Calculated properties

Tb₂Co₇B₃ (P6/mmm) | r²SCAN | number of electrons in occupied 5d states per Tb atom 2.3 | centroid of the occupied Tb 5d PDOS (E_F = 0) -2.91 eV | number of electrons in occupied 3d states per Co atom 7.8 | centroid of the occupied Co 3d PDOS (E_F = 0) -2.41 eV | number of electrons in occupied 2p states per B atom 2.6 | centroid of the occupied B 2p PDOS (E_F = 0) -4.03 eV
YCo₂B₂ (I4/mmm) | r²SCAN | transport spin polarisation P_t (negative for minority spin) 0.00 % | lowest intraband plasma frequency over all polarization directions 3.90 eV | ω_p (maximum over directions) 5.07 eV | resistivity scaling figure of merit ρ_0 × λ 14.3 10⁻¹⁶ Ω m² | ρ_0λ along the optimal transport axis 10.0 10⁻¹⁶ Ω m² | worst-axis ρλ product 18.2 10⁻¹⁶ Ω m²
ordered Hf₀.₅Zr₀.₅NiSiGe (Pm), 2/2 superlattice | HSE | volume 15.4 Å³ per atom
Cs₃Rb₂PuO₆ (C2/m) | r²SCAN | electron effective mass m* 28.00 m₀
amorphous La38Nb34Hf28 oxide | r2SCAN+rVV10 (remark: a learned potential made the glass; this method failed its lab check; its conductivities tend to be low) | Allen-Feldman thermal conductivity at 600 K 0.853 W m⁻¹ K⁻¹
Rb₃K₃PuI₈ (R3̄m) | r2SCAN+U | average partial charge on rubidium by Bader partitioning 0.83 e | average partial charge on potassium by Bader partitioning 0.84 e | average partial charge on plutonium by Bader partitioning 1.43 e | average partial charge on iodine by Bader partitioning -0.81 e
ordered In₀.₅Al₀.₅Sb (P4̄m2), Sb self-interstitial (Sbᵢ) | r2SCAN+rVV10 with HSE06 band edges (remark: further charges may be stable) | (3+/+) charge transition level above the VBM 0.01 eV | (3+/+) charge transition level below the CBM 1.25 eV | (+/0) charge transition level above the VBM 0.47 eV | (+/0) charge transition level below the CBM 0.79 eV | (0/-) charge transition level above the VBM 0.66 eV | (0/-) charge transition level below the CBM 0.60 eV
Sr₃Mg₂Cu₂P₄ (P3̄m1), calculated at 600 K | r²SCAN | 50% thermal conductivity accumulation frequency 70 cm⁻¹ | 90% thermal conductivity accumulation frequency 187 cm⁻¹
C₅H₄O₂ (Pna2₁) | r2SCAN+rVV10 | electron effective mass m* 2.50 m₀
VO₂ (Pmn2₁) | a test of r2SCAN+U's magnetic order (no splitting calculated) (remark: not an altermagnet) | HSE06-calculated average altermagnetic (AM) splitting of opposite-spin bands 0.000 eV
MgAl₁₀O₁₆ (R3m), free carriers (electrons) | HSE06+SOC | maximum S²σ/τ at 300 K 2.6 ×10¹⁰ W/(m K² s) | maximum S²σ/τ at 600 K 7.2 ×10¹⁰ W/(m K² s) | maximum S²σ/τ at 900 K 13 ×10¹⁰ W/(m K² s)
InP(100) [F4̄3m] on top of AgAlO₂(101̄0) [P6₃/mmc], lattice match 2 | r2SCAN+rVV10 with HSE06 band edges | valence band offset E_v(InP) − E_v(AgAlO₂) 1.50 eV | conduction band offset E_c(InP) − E_c(AgAlO₂) 0.00495 eV
Na₂S₂O₇ (P1̄) | r²SCAN | static ε_r 5.8
ScZr2Ru4Al (R-3m) | r²SCAN (remark: metallic, and in good metals electrons carry most of the heat) | Pugh's ductility index (B/G) 2.30 | longitudinal sound velocity v_L 5.88 km/s | transverse speed of sound 3.09 km/s | average speed of sound 3.45 km/s | θ_Debye 408 K | minimum lattice thermal conductivity κ_min 1.1 W m⁻¹ K⁻¹
Zr₂N₂Se (P6₃/mmc), Se vacancy defect (Vac_Se) | HSE (remark: further charges may be stable) | (2+/+) charge transition level above the VBM 1.11 eV | (2+/+) charge transition level below the CBM 0.04 eV | (+/0) charge transition level above the VBM 1.14 eV | (+/0) charge transition level below the CBM 0.01 eV
HfPtSi (Pnma) | r²SCAN | surface energy γ of the lowest-energy face in its most stable termination 1.86 J m⁻² | work function ϕ of the energetically favoured termination of the easiest-to-form crystal face 4.41 eV
alpha-Al₂O₃ (R3̄c), C–Si complex (C_O–Si_Al) | HSE | μ_spin(q = +3) 0 Bohr magnetons | μ_spin(q = +2) 1 Bohr magnetons | μ_spin(q = +1) 2 Bohr magnetons | μ_spin(q = 0) 1 Bohr magnetons | μ_spin(q = -1) 0 Bohr magnetons | μ_spin(q = -3) 0 Bohr magnetons
Y₂Fe₂C₃ (C2/m) | r²SCAN | maximum ρλ over the transport axes 51.0 ×10⁻¹⁶ Ω m²
CuAlZrS4 (Imma), holes | r2SCAN+SOC (remark: The undoped crystal's own electrons and holes change the coefficient by 10 μV/K or more up to 10¹⁸ per cm³ at 300 K, up to 10¹⁹ at 600 K and up to 10²⁰ at 900 K, and the second set's often at heavier doping and lower temperature too. Those values, of which some even have their sign reversed, hang on the gap, and on giving electrons and holes the same relaxation time. r2SCAN usually makes a gap too narrow. HSE06 gives these bands a gap of 0.86 eV) | 900 K Seebeck coefficient when doped to 1e+18 carriers per cubic centimeter -41 uV/K | 900 K Seebeck coefficient when doped to 1e+19 carriers per cubic centimeter 11 uV/K | 900 K Seebeck coefficient when doped to 1e+20 carriers per cubic centimeter 252 uV/K | 900 K Seebeck coefficient when doped to 1e+21 carriers per cubic centimeter 137 uV/K
tungstenite (WS₂) (P6₃/mmc), O–vacancy complex (O_S–Vac_S) | HSE | (0/-) charge transition level above the VBM 1.08 eV | (0/-) charge transition level below the CBM 0.43 eV
amorphous B₂₄.₉Si₁₀.₃Y₇.₇O₃₂.₆N₂₄.₆ | r2SCAN+rVV10 (remark: a learned potential made the glass) | harmonic phonon specific heat at 100 K 0.231 J g⁻¹ K⁻¹ | harmonic phonon specific heat at 150 K 0.361 J g⁻¹ K⁻¹ | harmonic phonon specific heat at 200 K 0.475 J g⁻¹ K⁻¹ | harmonic phonon specific heat at 250 K 0.574 J g⁻¹ K⁻¹ | harmonic phonon specific heat at 300 K 0.659 J g⁻¹ K⁻¹ | harmonic phonon specific heat at 400 K 0.793 J g⁻¹ K⁻¹
SnAsN (P2₁/c) | r2SCAN+rVV10 | volume 25.1 Å³ per atom
ordered In₀.₈₇₅Al₀.₁₂₅As (F4̄3m), free carriers (electrons) | r2SCAN+SOC (remark: The undoped crystal's own electrons and holes change the coefficient by 10 μV/K or more up to 10¹⁸ per cm³ at 900 K, and the second set's often at heavier doping and lower temperature too. Those values hang on the gap, and on giving electrons and holes the same relaxation time. r2SCAN usually makes a gap too narrow. HSE06 gives these bands a gap of 0.63 eV) | maximum power factor divided by relaxation time at 900 K with a Seebeck coefficient magnitude of at least 100 μV/K 3.5 ×10¹⁰ W/(m K² s)
Ca₂AlF₇ (Pnma), free carriers (electrons) | r2SCAN+SOC | 900 K Seebeck coefficient when doped to 1e+18 carriers per cubic centimeter -574 uV/K | 900 K Seebeck coefficient when doped to 1e+19 carriers per cubic centimeter -376 uV/K | 900 K Seebeck coefficient when doped to 1e+20 carriers per cubic centimeter -189 uV/K